Computed values

crystal, symmetry, system, functional, remark, result, experimental value
ZrPdP, "Pnma, No. 62", -, DFT (r2SCAN), -, interband ε2 (0.5 eV) 51; interband ε2 (0.75 eV) 29; interband ε2 (1 eV) 19; interband ε2 (1.25 eV) 16; interband ε2 (1.5 eV) 18; interband ε2 (2 eV) 21, -
Cu5Zn2Si, "I4/mmm, No. 139", -, DFT (r2SCAN), -, interband ε2 (3 eV) 9.4; interband ε2 (5 eV) 6.9, -
Li2BaCaSb2, "P-3m1, No. 164", -, optB88-vdW, -, lowest optical phonon at the zone centre (negative if imaginary) 73.25 cm⁻¹, -
BaSrAuI, "R3m, No. 160", -, r2SCAN+rVV10, -, electron mass (in the ab plane) 0.17 m_e; electron mass (along c) 0.64 m_e, -
PdPt3, "I4/mmm, No. 139", -, DFT (r2SCAN), -, log moment slope with log volume 4.82; hydrostatic bulk modulus 244 GPa, -
Sr4NiTaO8, Cmmm, -, r2SCAN+U, -, net moment 0.07 μB/atom, -
Ra4AcIr3O12, "C2/m, No. 12", -, DFT (r2SCAN), -, distance to the next valence band of its spin 0.10 eV, -
Hg3SeTe2, "I-4m2, No. 119", -2.25% uniaxial strain along [100], PET-OMAD-S (machine-learned potential), without LO-TO splitting, top optical phonon 150 cm-1, -
SrLaMg4, "F-43m, No. 216", -, DFT (r2SCAN), "metallic, and in good metals electrons carry most of the heat", electronic thermal conductivity by Wiedemann Franz at 300 K 19 W/(m K); bulk over shear modulus 1.56; longitudinal sound speed 4.47 km/s; transverse sound speed 2.63 km/s; mean sound speed 2.91 km/s; Debye temperature 280 K; minimum lattice thermal conductivity 0.56 W/(m K), -
NiIr, "C2/m, No. 12", -, DFT (r2SCAN), -, energy of formation 0.03 eV/atom, -
geikielite (MgTiO3), -, "titanium-on-magnesium antisite, in the growth that favours it most", r2SCAN with HSE06 band edges, further charges may be stable, formation energy with Fermi level in mid gap -2.50 eV, -
LuInB2O6, "R-3, No. 148", -, DFT-PBEsol, -, hole mass (harmonic mean over directions) 1.477 m_e; shear modulus (Hill average) 69.10 GPa; Young's modulus (Hill average) 181.3 GPa; elastic constant C11 305.2 GPa; elastic constant C12 131.4 GPa, -
MgAlSi, Pnma, "(101) surface, ending in MgSi over Mg", DFT (r2SCAN), -, surface energy 0.77 J/m2, -
Ca2Co3Cd, R-3m, -, DFT (LDA), -, net moment 0.51 μB/atom, -
LaScO3/LaSc0.25In0.75O3 on LaSc0.25In0.75O3(001), -, -, a dielectric-dependent hybrid + SOC, this method failed a lab check: barrier for electrons, electron barrier from the first layer into the second -0.559 eV, -
SnTe, "P63/mmc, No. 194", -, hybrid DFT (HSE06), doubtful: it includes the strain energy of another functional's geometry, energy relative to the I4/mmm structure 2.87 meV/atom, -
Zr5Ge3(0001) [P63/mcm] covered by zirconium pentatelluride (010) [Cmcm], -, -, r2SCAN+rVV10, -, work of separation 2.19 J/m²; shortest distance across 2.83 Å; contact potential 1.61 eV, -
Sc5Ga5Al2, C2/m, -, DFT (r2SCAN), -, reflectance (450 nm) 50 %; reflectance (550 nm) 51 %; reflectance (633 nm) 53 %; reflectance (650 nm) 53 %, -
La2O2(SO4), "C2/c, No. 15", -, r2SCAN+rVV10, -, density 5.51 g/cm³; energy above competing phases -134 meV/atom; cohesive energy 6.20 eV/atom, "density = 5.56 g/cm³ (directly measured density, not X-ray)"
C7H3CdNO4, "P21/c, No. 14", -, r2SCAN+rVV10 shifted to the HSE06 gap, -, refractive index at 589 nm (at 41° from c) 1.65; refractive index at 589 nm (at 18° from a) 1.96; refractive index at 589 nm (along b) 1.96, -
InGaP2, "Cm, No. 8", "neutral gallium monovacancy (site 2 of 2), 32-atom cell, from the pure elements", DFT-PBEsol, -, defect formation energy 4.28 eV, -
Ca2Ge3O8, "C2/m, No. 12", -, DD-RSH-CAM, -, calculated smallest direct gap 7.154 eV, -
Rh6AuZn5, "Immm, No. 71", -, DFT (r2SCAN), -, states at the Fermi level 0.78 per eV per atom, -
SrY2O4, "Fd-3m, No. 227", at 300 K, DFT (r2SCAN), -, median free path (heat carriers) 110 nm; median speed (heat carriers) 3.0 km/s; median lifetime (heat carriers) 30 ps, -
RhZnGe, I4/mmm, -, DFT (r2SCAN), -, states at the Fermi level per eV per atom of its element (Rh 4d) 0.62; states at the Fermi level per eV per atom of its element (Zn 3d) 0.008; states at the Fermi level per eV per atom of its element (Ge 4s) 0.091; states at the Fermi level per eV per atom of its element (Ge 4p) 0.18, -
Ni6Co2Mn6MoO24, "P-3, No. 147", -, hybrid DFT (HSE06), the magnetic order is undecided, net moment 0.15 μB/atom, -
Mg2MnO3, "P-3m1, No. 164", -, r2SCAN+U, -, energy above hull 15 meV/atom; density 4.25 g/cm³, -
Ba2MnBr6, "P21/c, No. 14", -, r2SCAN+U+rVV10, -, mean spins with what they induce (Mn) 5 μB, -
K2Pt(CN)4Br2, P21/c, -, DFT (r2SCAN), -, mean electron mass 1.90 m_e, -
KMgCrO4F, "Pna21, No. 33", -, DFT (r2SCAN), -, density 2.68 g/cm³; energy above competing phases -1 meV/atom; cohesive energy 4.80 eV/atom, -
GeSi7, Pmma, "Ga substituting for Si (site 4 of 5), 1 in 28", DFT (LDA), doubtful: it includes the strain energy of another functional's geometry, substitution energy 0.52 eV, -
CsSnSb, "P63mc, No. 186", -, r2SCAN0, -, calculated smallest direct gap 1.240 eV, -